DFT results

r2SCAN+rVV10 predicts that orthorhombic AgGaS2 has a unit cell volume of 340.5 Å³ and a number of formula units Z of 4. DFT (r2SCAN) gives TiMnSb4 in I422, no. 97 a conventional cell volume (12 atoms) of 261.6 Å³ and a volume per atom of 21.80 Å³. hybrid DFT (HSE06) predicts that Pd6BBi2 in Fm-3m, no. 225 has a cell volume V (36 atoms) of 593.8 Å³. DFT (PBEsol) predicts that t-ZrO2 has a unit-cell volume (Z = 2) of 66.52 Å³ and a volume per atom of 11.09 Å³.